Simulation summary

r²SCAN+rVV10 gives KPrTe2 (potassium praseodymium telluride) (R-3m, no. 166) (remark: 4f levels left out) an energy above the convex hull of 0.0 meV/atom, a density of 4.83 g cm⁻³ and an energy of formation including the spin-orbit interaction of -1.661 eV atom⁻¹. r²SCAN+rVV10 predicts that In2SnBi intermetallic (P4mm, no. 99) has an interband contribution to ε2 at 0.5 eV of 150, an interband contribution to ε2 at 0.75 eV of 177, an interband contribution to ε2 at 1 eV of 94, an interband contribution to ε2 at 1.25 eV of 63, an interband contribution to ε2 at 1.5 eV of 38 and an interband contribution to ε2 at 2 eV of 27.